Task: estimate the r²SCAN+rVV10 result for KNaPaCl6 [P-31c, No. 163].
Answer: magnetisation 0.042 T

Q: What does DFT-r2SCAN give for Mg2GaSbN4 [Pmn21, No. 31]?
A: The isochoric specific heat at 298 K is 0.479 J/(g K).

Task: estimate the PET-MAD-S 1.6+D3(BJ) (machine-learned potential) result for NaGaCr2O8 [C2/m].
Answer: lowest optical phonon at the zone centre (negative if imaginary) 107.5 cm⁻¹

Task: estimate the DFT-r2SCAN result for Mg3Pd4Ga [I4/mmm].
Answer: states at the Fermi level 0.40 per eV per atom

Q: What does DFT-HSE06 give for Ti2TaO2N3 [Cmcm, No. 63]?
A: The calculated band gap is 2.22 eV.

Task: estimate the DFT-r2SCAN result for KAlW2O8 [P-3m1].
Answer: mean electron mass 6.00 electron masses

Q: What does r²SCAN+rVV10 give for KAg2InCl6 [R3, No. 146]?
A: The calculated band gap is 2.23 eV.

Q: What does r²SCAN+rVV10 give for HfGeS3 [Pnma, No. 62] (300 K)?
A: The lattice thermal conductivity (a) is 1.1 W/(m K), the lattice thermal conductivity (b) is 9.5 W/(m K) and the lattice thermal conductivity (c) is 0.78 W/(m K).

Task: estimate the DFT-r2SCAN result for Ir4Pt [Immm, No. 71].
Answer: states at the Fermi level 0.98 per eV per atom

Q: What does DFT-r2SCAN give for CsNa2Ba2H5Cl2 [I4/mmm, No. 139]?
A: The net moment is 0.00 μB per atom.

Q: What does r²SCAN+rVV10 give for tetragonal CdZnTe2(100) [zincblende (110)] on orthorhombic Sr2PdO3(001)?
A: The work of separation is 0.412 J/m², the shortest distance across is 2.27 Å and the interface dipole is 1.87 eV.

Q: What does r²SCAN+rVV10 give for RbNa2Bi3Te3S3 [C2/m]?
A: The density is 5.38 g/cm³, the energy above competing phases is 84 meV/atom and the cohesive energy is 2.99 eV/atom.

Task: estimate the DFT-r2SCAN result for Sc5In2 [R-3m, No. 166].
Answer: plasma frequency 1.94 eV, rms Fermi velocity 2.11 ×10⁵ m/s, resistivity times mean free path 29.7 ×10⁻¹⁶ Ω m², lowest plasma frequency 1.54 eV, highest plasma frequency 2.12 eV and resistivity times mean free path along best axis 25.3 ×10⁻¹⁶ Ω m²

Task: estimate the v2-sregTM result for a Cu dopant on a Rh site in V5RhSi2 [P-4m2, No. 115] (1 out of 4).
Answer: density of states within about 0.4 eV of the Fermi level 0.736 states/eV per atom

Q: What does DFT-r2SCAN give for TlIn4I4Br [Immm, No. 71]?
A: The energy of formation is -0.71 eV per atom.

Task: estimate the r²SCAN shifted to the HSE06 gap result for K2B4O7 (dipotassium tetraborate) [P-1, No. 2].
Answer: refractive index at long wavelengths 1.54, electronic permittivity 2.38, refractive index at 589 nm 1.55, birefringence at long wavelengths 0.025, birefringence at 589 nm 0.025 and Abbe number 85

Task: estimate the r²SCAN-L result for Mg3SSe2 [P3m1, No. 156].
Answer: volume 24.7 Å³ per atom

Q: What does r²SCAN+rVV10 give for C15H19NO2S [P-1, No. 2]?
A: The quadrupole coupling size (S) is 3.55 MHz and the highest NQR line (S) is 1.85 MHz.

Task: estimate the PET-OMAD-S (machine-learned potential) result for BaMgTe2 [R-3m, No. 166].
Answer: volume 33.0 Å³ per atom

Q: What does r²SCAN with HSE06 band edges give for the crystalline IrPt/amorphous ZrO2 interface, with 7 interfacial O atoms per nm² (remark: a learned potential made the glass; doubtful)?
A: The hole barrier is 1.68 eV.

Q: What does DFT-r2SCAN give for Ca6Pd5Pt [Cmmm, No. 65]?
A: The interband ε2 (3 eV) is 5.4 and the interband ε2 (5 eV) is 3.4.

Task: estimate the r²SCAN+rVV10 result for C6H6N6O3 [P21/m].
Answer: mean electron mass 21.00 electron masses

Q: What does r²SCAN+U give for FeSe3O9 [Cc]?
A: The mean spins with what they induce (Fe) is 4 μB.

Task: estimate the r²SCAN+rVV10 result for melt-quenched amorphous Ti28.3Hf5O66.7 (remark: a learned potential made the glass).
Answer: harmonic heat capacity (100 K) 0.198 J/(g K), harmonic heat capacity (150 K) 0.321 J/(g K), harmonic heat capacity (200 K) 0.419 J/(g K), harmonic heat capacity (250 K) 0.493 J/(g K), harmonic heat capacity (300 K) 0.548 J/(g K) and harmonic heat capacity (400 K) 0.619 J/(g K)